Crystal; Theory; Result
2D heterostructure ZnPS3/molybdenum diselenide; r2SCAN+rVV10; "Eb 15.5 meV/Å²; interlayer distance d 3.54 Å; interface dipole potential step -0.0455 eV"
2D heterostructure Bi2Te2S/copper tungsten sulfide; r2SCAN+rVV10; "Eb 12.74 meV/Å²; interlayer distance d 3.386 Å"
MoTeS on GaS; r2SCAN+rVV10; "Eb 15.11 meV/Å²; interlayer distance d 3.421 Å; interface dipole potential step 0.096 eV"
2D heterostructure platinum dioxide/In2Se3-tet; r2SCAN+rVV10; "Eb 14.24 meV/Å²; interlayer distance d 3.008 Å"